Calculated properties

Formula & Space group & Theory & Result \\
\hline
Ca2Mn2O5 & Pbam & r2SCAN+U & shear modulus 72.8 GPa; Young's modulus 182 GPa; Poisson ratio 0.25; density 4.35 g/cm³; hydrostatic bulk modulus 119 GPa; universal anisotropy index 0.92 \\
Na$_{2}$MnU$_{2}$(C$_{2}$O$_{4}$)$_{6}$·4H$_{2}$O & P-1 & r2SCAN+U & elastic constant (C45) -3.2 GPa; elastic constant (C46) -1.7 GPa; elastic constant (C56) -1.0 GPa \\
Ir$_{2}$PuCa$_{2}$ & Immm & r2SCAN & net magnetic moment 0.00 μB per atom \\
CoRb$_{3}$O$_{2}$ & Pnma & r2SCAN & mean spins with what they induce (Co) 2 μB \\
V$_{2}$RuBaO$_{8}$ & C2/m & r2SCAN & hydrostatic bulk modulus 45.6 GPa \\
MoInSrF$_{6}$ & P-31c & r2SCAN+U & site moments (Mo) 1.76 μB \\
AlSrF$_{6}$ & Fm-3m & r2SCAN & magnetisation 0.078 T; spin polarisation at Fermi level -100 % \\
CuS$_{2}$Cl & P2$_{1}$/c & r2SCAN+rVV10 & mean electron effective mass 1.60 electron masses \\